A random alloy of Ba0.938Ru0.062O in Fm-3m was studied in DFT-r2SCAN, where its mean magnitude of ms(Ru) inside atomic spheres equals 1.11 μB. Within DFT-r2SCAN, Na4Tl3InO8 in R-3m, No. 166 is found to have a formation energy from the elements of -1.4 eV atom⁻¹. CaMnB2O5 in P21/c, No. 14 was studied in r²SCAN+U, where its G-modulus equals 45.1 GPa, its elastic modulus (E) equals 118 GPa, its Poisson ratio (ν) equals 0.31, its theoretical density equals 3.34 g/cm^3, its B equals 102 GPa and its universal elastic anisotropy index equals 0.49. CmIn in P4/mmm, No. 123 was studied in DFT-r2SCAN, where its reflectivity (450 nm) equals 51 %, its reflectivity (550 nm) equals 54 %, its reflectivity (633 nm) equals 56 % and its reflectivity (650 nm) equals 56 %. the (11-2) Mn2Ga2Ge surface in C2/m, No. 12 was studied in DFT-r2SCAN, where its electron work function equals 4.5 eV. Within r²SCAN+D3(BJ), CF2OS in P21/c, No. 14 is found to have a CBM effective mass of 3.28 m0. Nb5B2As in I4/mcm, No. 140 was studied in DFT-r2SCAN, where its EFG Vzz (B) equals 0.67 ×10²¹ V/m², its asymmetry parameter of the electric field gradient at B equals 0.27, its magnitude of e²qQ/h at the B site equals 0.658 MHz, its highest NQR transition frequency for B equals 0.333 MHz, its EFG Vzz (As) equals 6.13 ×10²¹ V/m² and its asymmetry parameter of the electric field gradient at As equals 0.00. Ru(NH3)4(HSO3)2 in P21/c, No. 14 was studied in r²SCAN+rVV10, where its conduction-band effective mass along b equals 0.52 m0, its effective electron mass at 8° to the a direction equals 0.61 m0 and its electron effective mass at 8° from the normal to the ab plane equals 0.73 m0. Within vdW-DF-C09, Mn2P in P63/mmc, No. 194 (remark: doubtful: it relaxed to a cell whose proportions differ from the given one's by over 8%) is found to have a formation energy from the elements of -0.3 eV atom⁻¹. Within r²SCAN+rVV10, Tl2CuBrCl3 in Immm is found to have a Cu–Cl nearest-neighbor distance of 2.35 Å, a Cu–Br nearest-neighbor distance of 2.54 Å and a Tl–Cl nearest-neighbor distance of 3.12 Å. Nb3Rh in Pm-3n, No. 223 (-1% axial strain in the [110] direction) was studied in DFT-HSE06 (remark: without LO-TO splitting), where its highest phonon wavenumber at q = 0 (without LO–TO splitting) equals 329 cm⁻¹. beta-Zn2P2O7 in C2/m was studied in r²SCAN shifted to the HSE06 gap, where its optical absorption edge at 1 μm⁻¹ (direct transitions only) equals 6.88 eV, its calculated absorption threshold measured from the band-gap energy equals 0.95 eV, its optical absorption edge at 10 μm⁻¹ (direct transitions only) equals 8.04 eV, its direct absorption coefficient at 589 nm equals 0.00 per μm and its ideal solar cell efficiency for a 0.5 μm thick absorber with direct absorption only equals 0.0 %.